DFT results

HSE06 run on amorphous Sr45Si39Al16 oxide (remark: a learned potential made the glass) finished: computed energy gap including band tails = 5.349 eV
r2SCAN run on amorphous Si69Ta21Al10 oxynitride with 20% N (remark: a learned potential made the glass) finished: computed energy gap including band tails = 2.869 eV
HSE06 run on amorphous Si59Al41 oxynitride with 40% N (remark: a learned potential made the glass) finished: computed energy gap including band tails = 4.324 eV
HSE06 run on melt-quenched amorphous silicon magnesium oxide (Mg/(Si+Mg) = 0.38) (remark: a learned potential made the glass) finished: computed energy gap including band tails = 5.514 eV
HSE06 run on melt-quenched amorphous silicon strontium oxide (Sr/(Si+Sr) = 0.42) (remark: a learned potential made the glass) finished: computed energy gap including band tails = 5.271 eV